First-principles data

RbBF4 [F-43m] | DFT-r2SCAN | εp of occupied Rb states -6.33 eV
Rb2LiGaF6 [P-3m1] | DFT-r2SCAN | εp of occupied Rb states -6.51 eV
elpasolite Rb2KHoF6 [Fm-3m] | DFT-r2SCAN | εp of occupied Rb states -7.39 eV | F p-band minimum minus Rb p-band maximum 6.00 eV